1. NiAs-type aluminium arsenide, (10-10) face: r²SCAN+rVV10 vacuum work function 5.5 eV
2. monoclinic ScHf₂Te₄ in C2/m: r²SCAN+rVV10 worst-axis ρ0λ 84.1 ×10⁻¹⁶ Ω m²
3. hexagonal CaSc₅In₃ in P6₃/mcm: r²SCAN elastic tensor component C11 126 GPa, elastic tensor component C12 47.8 GPa, elastic tensor component C13 25.9 GPa, elastic tensor component C33 115 GPa, elastic tensor component C44 41.7 GPa
4. tetragonal CsSbClF₃ in I-42m: r²SCAN refractive index n⊥ for polarisation normal to c 1.715, nc 1.527